First-principles data

| compound | space group | system | method | remark | result |
|---|---|---|---|---|---|
| ZrNBr | R-3m | Zr vacancy defect, under the most favorable growth conditions for the defect | r2SCAN+rVV10 with HSE06 band edges | - | E_f(q = -4, E_F = E_VBM) 12.02 eV |
| AlAuSc4C2 | P-6m2 | - | r2SCAN meta-GGA | - | elastic stiffness constant C11 181 GPa; elastic stiffness constant C12 63.9 GPa; elastic stiffness constant C13 64.4 GPa; elastic stiffness constant C33 154 GPa; elastic stiffness constant C44 45.1 GPa |
| IrNiO4 | I4_1md | - | r2SCAN+U | - | net magnetization 0.17 μB/atom |
| BiTeI | P3m1 | - | r2SCAN+rVV10 | - | Bi-projected mean phonon frequency 74 cm-1; Te-projected mean phonon frequency 96 cm-1; I-projected mean phonon frequency 71 cm-1 |
| CrNiTe4 | C2/m | - | r2SCAN+rVV10 | - | sliding energy barrier 3.95 meV/Å^2; energy barrier for interlayer sliding at the more resistant gap if two exist 3.95 meV/Å^2 |
| Sc2FeSn2 | C2/m | - | r2SCAN meta-GGA | - | plasma frequency ω_p 1.92 eV; r.m.s. Fermi speed 2.50 ×10⁵ m/s; product of resistivity and mean free path 37.1 ×10⁻¹⁶ Ω m²; smallest principal plasma frequency 0.84 eV; largest intraband plasma frequency 2.54 eV; product of resistivity and electron mean free path along the most favourable axis 22.5 ×10⁻¹⁶ Ω m² |
| Au2Er5Sb | I4/mcm | - | r2SCAN meta-GGA | - | L* value 75; a* 3; b* 8; C* value in CIELAB color space 8 |
| SnZrTe | P4/nmm | 119Sn Mössbauer spectrum | r2SCAN meta-GGA | - | isomer shift at Sn nuclei (CaSnO3 or SnO2 standard) 1.85 mm/s; tin quadrupole splitting Δ 1.55 mm/s; principal component of the electric field gradient at the tin site -18.7 ×10²¹ V/m²; Sn quadrupolar asymmetry parameter η_Q 0.00 |
| C10H12BrNO2 | P2_1 | - | HSE06 hybrid DFT | - | theoretical E_gap 4.68 eV |
| FeMgLi2O4 | Pmn2_1 | - | r2SCAN+U | - | net magnetization 0.50 μB/atom |
| GaMnCrC | P6_3mc | - | r2SCAN meta-GGA | - | enthalpy of formation -0.12 eV per atom |
| Ga3InPd4La2 | P-4m2 | - | r2SCAN meta-GGA | - | bulk modulus K 103 GPa |
| Ba2Sr2Ca3 | P-1 | (010) surface, 17.0 Å film | HSE06 hybrid DFT | - | theoretical E_gap 0.00 eV |
| CuCrP2O8 | P2_1/m | - | HSE06 hybrid DFT | - | high-frequency dielectric constant 9.26; refraction index 3.04; optical anisotropy Δn 1.026; below-gap reflectance 0.255; α_el 22.3 Å³ per formula unit |
| α-Al(110)/orthorhombic Sr3Sn2O7(100) stack, lattice match 2 | - | - | r2SCAN+rVV10 | this method failed a lab check: work of separation | separation work 1.06 J m-2 |
| Ta2Mo2CN | Pm | - | SCAN | - | average DOS within approximately ±0.2 eV of the Fermi level 0.393 states/eV per atom |